{"compound": "hafnium orthosilicate", "space_group": "I41/amd", "method": "derived from HSE06, and from the study of self-trapping (r2SCAN, with the carrier's self-interaction removed), with any spin-orbit correction", "calculated band gap, with any spin-orbit shift, less the depth of the self-trapped hole's level [eV]": 5.89}
{"compound": "Sr4Ga6O13", "space_group": "I-43m", "method": "derived from HSE06, and from the study of self-trapping (r2SCAN, with the carrier's self-interaction removed), with any spin-orbit correction", "calculated band gap, with any spin-orbit shift, less the depth of the self-trapped hole's level [eV]": 2.39}
{"compound": "cubic scandia", "space_group": "Ia-3", "method": "derived from HSE06, and from the study of self-trapping (r2SCAN, with the carrier's self-interaction removed), with any spin-orbit correction", "calculated band gap, with any spin-orbit shift, less the depth of the self-trapped hole's level [eV]": 4.15}